- Ga2Sn2Se5 (space group Pna2_1): HSE06 theoretical band-gap energy 1.9 eV
- Mn3Ag (space group Cmcm), double counting: fixed, kelvin: 600: PBEsol+DMFT at 600 K with a fixed double counting, paramagnetic E_g (DMFT, paramagnetic) 0.0 eV, largest long-lived local moment of the paramagnet along a single axis from dynamical mean-field theory 3.70 Bohr magnetons, maximum DMFT instantaneous local moment √⟨m_z²⟩ 3.84 Bohr magnetons
- Sb2O3 (space group Fd-3m): SCAN formation energy -1.3 eV/atom [experimental value: formation enthalpy = -708.8 kJ/mol (cubic, 298 K)]
- ordered Cd0.25Zn0.75O (space group P-4m2): MACE-MPA-0 (machine-learned potential) stiffness matrix element C44 46.31 GPa, Hill-averaged Poisson ratio 0.371, longitudinal sound velocity v_l (polycrystalline) 5.239 km s⁻¹, shear sound speed (polycrystalline) 2.371 km s⁻¹, Debye temperature from elastic constants 334.7 K